| Compound | Symmetry | Method | Remark | Total magnetic moment per formula unit [μB] |
|---|---|---|---|---|
| F6InMoNa | No. 149 | optB86b-vdW | another spin order may be lower | 2.00 |
| CoNi4Pt3 | No. 123 | PBEsol | - | 5.41 |